{"formula": "AgCdInSe3", "sg": "Cm", "xc": "r2SCAN-L", "mean shielding of ¹¹³Cd [ppm]": 3178, "spread of ¹¹³Cd's shielding between its sites [ppm]": 0}